Simulation summary

When orthorhombic Cd2GeSe4 in Ama2 is calculated with DFT (r2SCAN), the density is 5.176 g/cc, the average nearest-neighbor distance ⟨dNN⟩ is 2.458 Å, the lattice parameter a is 7.916 Å, the cell parameter along the b axis is 8.035 Å and the c is 12.37 Å.
We ran DFT (r2SCAN) on orthorhombic Ru3Al2B2 in Cmmm and found that its density is 8.08 g/cc, its E_compound − E_competing phases is 81 meV/atom, its E_coh per atom is 6.01 eV atom⁻¹ and its D(EF) is 0.35 per eV per atom.
We ran r2SCAN+rVV10 on LaTaOx glass (La:Ta = 50:50) (remark: a learned potential made the glass) and found that its density is 7.261 g/cc, its modulus of elasticity is 88.054 GPa, its ⟨CN_cation⟩ is 6.583, its mean bond distance is 2.272 Å and its formation energy E_f is -3.453 eV atom⁻¹.
We ran hybrid DFT (HSE06) on tetragonal silver(II) oxide in P4_2/mmc and found that its density is 7.04 g/cc and its E_compound − E_competing phases is 236 meV/atom. Measurements on AgO (P21/c) find a density of 7.44 g/cm³ (293 K).
We ran DFT (r2SCAN) on tetragonal Sc2TiSi in P4/nmm and found that its density is 3.40 g/cc, its E_compound − E_competing phases is 51 meV/atom, its E_coh per atom is 4.86 eV atom⁻¹ and its D(EF) is 0.84 per eV per atom.
We ran DFT (r2SCAN) on orthorhombic CuCr3Se5 in Pna2_1 and found that its density is 5.69 g/cc, its E_coh per atom is 3.69 eV atom⁻¹ and its D(EF) is 0.054 per eV per atom.
When rhombohedral PrGeO in R-3m is calculated with r2SCAN+rVV10, the density is 6.49 g/cc and the E_compound − E_competing phases is -16 meV/atom.
We ran r2SCAN+rVV10 on SnGeZnOx glass (Sn:Ge:Zn = 63:27:10) (remark: a learned potential made the glass) and found that its density is 5.98 g/cc.
We ran r2SCAN+rVV10 on Sn–Ge–Te–Se glass (13 at.% Sn, 41 at.% Ge, 19 at.% Te and 27 at.% Se) (remark: a learned potential made the glass) and found that its density is 5.357 g/cc, its modulus of elasticity is 31.662 GPa, its CN_avg is 3.093, its mean bond distance is 2.650 Å and its formation energy E_f is -0.082 eV atom⁻¹.
We ran rev-vdW-DF2 on orthorhombic MgGe2ZnO4 in Pmm2 and found that its density is 3.949 g/cc, its average nearest-neighbor distance ⟨dNN⟩ is 2.017 Å, its lattice parameter a is 5.343 Å, its cell parameter along the b axis is 5.367 Å, its c is 4.384 Å and its Ge-site bond length averaged over the 4 nearest neighbours is 2.086 Å.
When rhombohedral PbSb2S4 in R-3m is calculated with r2SCAN+rVV10, the density is 5.537 g/cc, the average nearest-neighbor distance ⟨dNN⟩ is 2.772 Å, the lattice parameter a is 3.965 Å, the c is 38.25 Å and the Sb-site bond length averaged over the 6 nearest neighbours is 2.784 Å. In the lab, PbSb2S4 (zinckenite, P63) shows a density of 5.21 g/cm³ (natural mineral, specific gravity).
When monoclinic Al2HfSe5 in P2_1/m is calculated with r2SCAN+rVV10, the density is 4.98 g/cc, the E_compound − E_competing phases is 21 meV/atom and the E_coh per atom is 4.64 eV atom⁻¹.
We ran r2SCAN+rVV10 on Si-Zr-O-N glass (cation ratio Si:Zr = 84:16, N/(N+O) = 0.79) (remark: a learned potential made the glass) and found that its density is 3.41 g/cc.
When ZrWO5 in Pbcm is calculated with r2SCAN+rVV10, the density is 6.64 g/cc, the E_compound − E_competing phases is 80 meV/atom and the E_coh per atom is 6.97 eV atom⁻¹.
We ran DFT (r2SCAN) on orthorhombic SrScTi3SiN3 in Cmcm and found that its density is 4.29 g/cc, its E_compound − E_competing phases is 93 meV/atom, its E_coh per atom is 5.80 eV atom⁻¹ and its D(EF) is 0.45 per eV per atom.
We ran r2SCAN+rVV10 on In4Se3 in Pnnm and found that its density is 5.96 g/cc, its E_compound − E_competing phases is 9 meV/atom and its E_coh per atom is 3.22 eV atom⁻¹.
When tetragonal BaAg2GeS4 in I-42m is calculated with DFT (r2SCAN), the density is 4.85 g/cc, the E_compound − E_competing phases is -33 meV/atom and the E_coh per atom is 3.87 eV atom⁻¹. When BaAg2GeS4 (I-42m) is measured, the density is 4.93 g/cm³ (tetragonal, calculated from X-ray cell).
We ran DFT (PBEsol) on Co2NiCuIn4 in Pmm2 and found that its density is 9.649 g/cc, its average nearest-neighbor distance ⟨dNN⟩ is 2.670 Å, its lattice parameter a is 3.110 Å, its cell parameter along the b axis is 4.379 Å, its c is 8.837 Å and its average distance between In and its 8 nearest neighbours is 2.694 Å.
We ran DFT (r2SCAN) on orthorhombic GdNpTe4 in Imm2 and found that its density is 7.89 g/cc, its E_compound − E_competing phases is 15 meV/atom, its E_coh per atom is 4.23 eV atom⁻¹ and its D(EF) is 0.32 per eV per atom.
We ran r2SCAN+rVV10 on monoclinic BiAuO(SO4) in P2_1/c and found that its density is 7.30 g/cc, its E_compound − E_competing phases is 115 meV/atom and its E_coh per atom is 4.11 eV atom⁻¹.
We ran r2SCAN+rVV10 on Ge–As–Te–S glass (28 at.% Ge, 27 at.% As, 26 at.% Te and 19 at.% S) (remark: a learned potential made the glass) and found that its density is 4.621 g/cc, its modulus of elasticity is 26.522 GPa, its CN_avg is 2.833, its mean bond distance is 2.485 Å and its formation energy E_f is -0.016 eV atom⁻¹.
When rhombohedral Sr2PdZn in R3m is calculated with DFT (r2SCAN), the density is 4.316 g/cc, the average nearest-neighbor distance ⟨dNN⟩ is 2.907 Å, the lattice parameter a is 4.416 Å, the c is 23.71 Å and the Pd-site bond length averaged over the 3 nearest neighbours is 2.550 Å.
When titanium hafnium oxide glass (Ti0.63Hf0.37O2) is calculated with r2SCAN+rVV10 (remark: a learned potential made the glass), the density is 6.11 g/cc.
When orthorhombic FeBr4 in Cmmm is calculated with rVV10, the density is 4.805 g/cc, the average nearest-neighbor distance ⟨dNN⟩ is 2.416 Å, the lattice parameter a is 8.102 Å, the cell parameter along the b axis is 8.772 Å, the c is 3.652 Å and the average distance from the Br site to its first coordination shell is 2.445 Å.